{"formula": "Nb4C2SiSn", "sg": "P-6m2, no. 187", "xc": "PET-OMAD-S (machine-learned potential)", "lowest optical phonon at the zone centre (negative if imaginary) [cm⁻¹]": 85.06}
{"formula": "CaInAlGe2", "sg": "P3m1, no. 156", "case": "lattice parameters set to SrInAlGe2 values", "xc": "r2SCAN", "lowest optical phonon at the zone centre (negative if imaginary) [cm⁻¹]": 59.93}
{"formula": "yttrium scandate", "sg": "Imma, no. 74", "xc": "optB88-vdW", "lowest optical phonon at the zone centre (negative if imaginary) [cm⁻¹]": -101.0}
{"formula": "CaIrRhO6", "sg": "P312, no. 149", "case": "lattice parameters set to BaIrRhO6 values", "xc": "r2SCAN", "lowest optical phonon at the zone centre (negative if imaginary) [cm⁻¹]": -414.4}
{"formula": "InYAl", "sg": "P63/mmc, no. 194", "xc": "PBEsol", "lowest optical phonon at the zone centre (negative if imaginary) [cm⁻¹]": 53.91}
{"formula": "Cd3Zn5Te8", "sg": "R3m, no. 160", "xc": "bond-order (force field)", "lowest optical phonon at the zone centre (negative if imaginary) [cm⁻¹]": 19.83}
{"formula": "MnFe2Ni", "sg": "P4/mmm", "case": "at 2.5 GPa", "xc": "PET-OMat-S (machine-learned potential)", "remark": "doubtful: it relaxed to a cell whose proportions differ from the given one's by over 8%", "lowest optical phonon at the zone centre (negative if imaginary) [cm⁻¹]": 194.2}
{"formula": "K4Cu4SeS3", "sg": "Imm2, no. 44", "case": "+1.2% equibiaxial strain in (010)", "xc": "PET-OMAD-S+D3(BJ) (machine-learned potential)", "lowest optical phonon at the zone centre (negative if imaginary) [cm⁻¹]": 67.47}
{"formula": "RaSrMgMoO6", "sg": "F-43m, no. 216", "xc": "r2SCAN+D3(BJ)", "lowest optical phonon at the zone centre (negative if imaginary) [cm⁻¹]": 53.62, "mean electronic relative permittivity": 4.487, "long-wavelength refractive index (mean over directions)": 2.118, "birefringence (extraordinary less ordinary index)": 0.000}
{"formula": "C20H13Br2Sb", "sg": "P-1, no. 2", "xc": "PET-OMat-S+D3(BJ) (machine-learned potential)", "remark": "doubtful: it relaxed to a cell whose proportions differ from the given one's by over 8%", "lowest optical phonon at the zone centre (negative if imaginary) [cm⁻¹]": 37.42}
{"formula": "AuZn4", "sg": "I4/mmm, no. 139", "xc": "PBEsol", "lowest optical phonon at the zone centre (negative if imaginary) [cm⁻¹]": 72.24}
{"formula": "Ti2N2O", "sg": "I4/mmm, no. 139", "xc": "PET-MAD-S 1.6 (machine-learned potential)", "lowest optical phonon at the zone centre (negative if imaginary) [cm⁻¹]": 198.0, "mean lattice thermal conductivity at 300 K [W/(m K)]": 23.50, "lattice thermal conductivity across the c axis at 300 K [W/(m K)]": 23.44, "lattice thermal conductivity along the c axis at 300 K [W/(m K)]": 23.62, "mean lattice thermal conductivity at 300 K with a single isotope of each element [W/(m K)]": 23.67}
{"formula": "ZrNbWPd", "sg": "Immm, no. 71", "case": "ε_[010] = +2%, uniaxial", "xc": "r2SCAN", "lowest optical phonon at the zone centre (negative if imaginary) [cm⁻¹]": 49.93}
{"formula": "RhCo3Ag3Cu", "sg": "P-4m2, no. 115", "xc": "PET-OMat-S (machine-learned potential)", "lowest optical phonon at the zone centre (negative if imaginary) [cm⁻¹]": 80.75}
{"formula": "LiSrCuF6", "sg": "P312, no. 149", "case": "ε_[1-100] = +2.25%, uniaxial", "xc": "HSE06", "lowest optical phonon at the zone centre (negative if imaginary) [cm⁻¹]": 91.24}
{"formula": "Cu2InGaSe2S2", "sg": "Fmm2", "xc": "SevenNet-l3i5 (machine-learned potential)", "lowest optical phonon at the zone centre (negative if imaginary) [cm⁻¹]": 58.68}